{"formula": "W4S4Se3Te", "sg": "Pm", "xc": "HSE06@PBE", "computed band gap [eV]": 1.23}
{"formula": "NaBiV2O6", "sg": "P4mm", "xc": "HSE06 hybrid DFT", "computed least direct gap [eV]": 3.30}
{"formula": "RbBiZrS4", "sg": "Pmc21", "xc": "r2SCAN+rVV10", "density [g/cm³]": 4.79, "energy above competing phases [meV/atom]": -16, "cohesive energy [eV/atom]": 4.42}
{"formula": "Tc2BH", "sg": "R-3m", "xc": "r2SCAN meta-GGA", "formation energy [eV per atom]": -0.17}
{"formula": "NaNi12B6", "sg": "R-3m", "xc": "DFT (PBE)", "density [g/cm³]": 6.81, "energy above competing phases [meV/atom]": 16, "cohesive energy [eV/atom]": 5.29, "states at Fermi level [per eV per atom]": 0.51}
{"formula": "CaHf4As5", "sg": "I4/m", "xc": "r2SCAN meta-GGA", "net magnetic moment [μB per atom]": 0.00}
{"formula": "Rb6AuO2I", "sg": "Fm-3m", "xc": "r2SCAN meta-GGA", "computed band gap [eV]": 0.93}
{"formula": "Cs3As5O9", "sg": "P31m", "xc": "r2SCAN meta-GGA", "density [g/cm³]": 3.95, "energy above competing phases [meV/atom]": -24, "cohesive energy [eV/atom]": 4.01}
{"formula": "MgZn2O3", "sg": "Cmc21", "xc": "r2SCAN meta-GGA", "mean electron effective mass [electron masses]": 0.29}
{"formula": "ScZr5", "sg": "P-62m", "xc": "r2SCAN meta-GGA", "volume [Å³ per atom]": 23.5}
{"formula": "Na3TaSe2S2", "sg": "Fmm2", "xc": "G0W0@r2SCAN (with r2SCAN's spin-orbit coupling added)", "computed least direct gap by G0W0 with spin-orbit coupling [eV]": 3.33, "computed excess of the least direct gap over the band gap by G0W0 with spin-orbit coupling [eV]": 0.00}
{"formula": "LaMn2P2", "sg": "I4/mmm", "xc": "r2SCAN meta-GGA", "largest atomic moment [μB]": 3.48, "magnetisation [T]": 0.00, "size of the spin polarisation at Fermi level [%]": 0.0, "lead of parallel spins over the best other order [meV per magnetic atom]": -202}
{"formula": "FeNiSn", "sg": "P63/mmc", "xc": "r2SCAN meta-GGA", "density [g/cm³]": 9.01, "energy above competing phases [meV/atom]": 158, "cohesive energy [eV/atom]": 4.18, "states at Fermi level [per eV per atom]": 0.54}
{"formula": "ZrNb2O6", "sg": "P42/mnm", "xc": "DFT (PBE)", "density [g/cm³]": 5.56, "energy above competing phases [meV/atom]": 86, "cohesive energy [eV/atom]": 7.08, "states at Fermi level [per eV per atom]": 0.09}
{"formula": "WFeSi", "sg": "Cmcm", "xc": "r2SCAN meta-GGA", "density [g/cm³]": 12.06, "energy above competing phases [meV/atom]": -66, "cohesive energy [eV/atom]": 6.03, "states at Fermi level [per eV per atom]": 0.44}
{"formula": "TlIn5Se8", "sg": "C2/m", "xc": "r2SCAN+rVV10", "density [g/cm³]": 6.22, "energy above competing phases [meV/atom]": 1, "cohesive energy [eV/atom]": 3.33}
{"formula": "As2P2Te", "sg": "P212121", "xc": "r2SCAN meta-GGA", "formation energy [eV per atom]": 0.04}
{"formula": "Sn2AsI2", "sg": "P-3m1", "xc": "isotropic Eliashberg theory in PBEsol", "superconducting temperature by isotropic Eliashberg theory [K]": 3.5}
{"formula": "RbTlPt3Se4", "sg": "Cm", "xc": "HSE06 hybrid DFT", "computed least direct gap [eV]": 1.66}
{"formula": "Heusler TiRu2Al", "sg": "Fm-3m", "case": "on the lattice of WRu2Al", "xc": "DFT-LDA", "mean Fermi velocity [10⁵ m/s]": 3.390}
{"formula": "chalcopyrite AgFeSe2", "sg": "I-42d", "xc": "r2SCAN meta-GGA", "density [g/cm³]": 5.56, "cohesive energy [eV/atom]": 3.47}
{"formula": "zinc-blende ZnS", "sg": "F-43m", "case": "-0.8% biaxial strain in the (001) plane", "experiment": "unstrained ZnS (zincblende, F-43m): hole mass = 0.59 m_e (300 K)", "xc": "rev-vdW-DF2", "hole mass (harmonic mean over directions) [m_e]": 0.356, "energy relative to the unstrained cell [meV/atom]": 0.734, "mean in-plane stress, positive in tension [GPa]": -0.706}
{"formula": "CrF3 (chromium(III) fluoride)", "sg": "R-3c", "experiment": "density = 3.8 g/cm³ (288 to 298 K)", "xc": "HSE06 hybrid DFT", "computed least direct gap [eV]": 5.21, "density [g/cm³]": 3.62}
{"formula": "Pr3HfSb5", "sg": "P63/mcm", "xc": "r2SCAN+rVV10", "remark": "4f moments left out", "net magnetic moment [μB per atom]": 0.00}
{"formula": "half-Heusler FeTiTe", "xc": "r2SCAN meta-GGA", "net magnetic moment [μB per atom]": 0.00}
{"formula": "Li7Cr2O6F3", "sg": "P-1", "xc": "derived from harmonic phonons (r2SCAN+U, with PBEsol+U's Born charges)", "harmonic heat capacity per volume at 298 K by r2SCAN+U [MJ/(m³·K)]": 3.78}
{"formula": "Ba2HfWO6", "sg": "Fm-3m", "xc": "HSE06 hybrid DFT", "computed band gap [eV]": 0.00}
{"formula": "Na4Ti3O8", "sg": "F222", "xc": "r2SCAN meta-GGA", "density [g/cm³]": 3.66, "energy above competing phases [meV/atom]": 92, "cohesive energy [eV/atom]": 5.47}
{"formula": "BaSbS2I", "sg": "Cmcm", "xc": "r2SCAN meta-GGA", "net magnetic moment [μB per atom]": 0.00}
{"formula": "Ba2FeVO5", "sg": "I4mm", "xc": "r2SCAN+U", "largest atomic moment [μB]": 3.66, "magnetisation [T]": 0.27, "size of the spin polarisation at Fermi level [%]": 100}
{"formula": "CoFeF6", "sg": "P-1", "xc": "r2SCAN+U", "density [g/cm³]": 3.85, "energy above competing phases [meV/atom]": 2}
{"formula": "LiCl (lithium chloride)", "sg": "Pm-3m", "experiment": "LiCl (Fm-3m): electronic permittivity = 2.75 (optical)", "xc": "r2SCAN meta-GGA", "electronic permittivity": 2.93}